Nb | measured | Sommerfeld coefficient 8.49 mJ/(mol K²)
YbAlB4 (Cmmm, β, ThMoB4 type) | measured | Sommerfeld coefficient 300 mJ/(mol K²)
Ca | measured | Sommerfeld coefficient 2.72 mJ/(mol K²)
Nb0.62Ru0.38 | measured | Sommerfeld coefficient 1.86 mJ/(mol K²)
NdOs4As12 | measured | Sommerfeld coefficient 124.9 mJ/(mol K²)
PrV2Al20 (approximate, normal state above 0.7 K) | measured | Sommerfeld coefficient 897 mJ/(mol K²)
YNi2B2C (normal state, from 8 T data) | measured | Sommerfeld coefficient 19.74 mJ/(mol K²)
Li2Pd3B | measured | Sommerfeld coefficient 8.28 mJ/(mol K²)
Ti0.746Mo0.254 | measured | Sommerfeld coefficient 7 mJ/(mol K²)
Th | measured | Sommerfeld coefficient 4.3 mJ/(mol K²)
Os (low temperature) | measured | Sommerfeld coefficient 2.5 mJ/(mol K²)
Nb0.8Ru0.2 | measured | Sommerfeld coefficient 1.9 mJ/(mol K²)
Rh | measured | Sommerfeld coefficient 5.033 mJ/(mol K²)
CsOs2O6 (β-pyrochlore, approximate) | measured | Sommerfeld coefficient 39.96 mJ/(mol K²)
Nb0.3Mo0.7 (bcc) | measured | Sommerfeld coefficient 1.46 mJ/(mol K²)
Sn (white) | measured | Sommerfeld coefficient 1.8 mJ/(mol K²)
HfZn2 (cubic Laves phase (MgCu2 type), zero field) | measured | Sommerfeld coefficient 19.8 mJ/(mol K²)
CePt4In (value reached at low temperature) | measured | Sommerfeld coefficient 1752 mJ/(mol K²)
CeNiGe2 | measured | Sommerfeld coefficient 220 mJ/(mol K²)
HfB2 | measured | Sommerfeld coefficient 0.999 mJ/(mol K²)
Nb3Sb (Pm-3n, A15) | measured | Sommerfeld coefficient 4.4 mJ/(mol K²)
Nd | measured | Sommerfeld coefficient 58 mJ/(mol K²)
CeCu3Ga2 (1.45 K) | measured | Sommerfeld coefficient 732 mJ/(mol K²)
UCo2Zn20 | measured | Sommerfeld coefficient 299 mJ/(mol K²)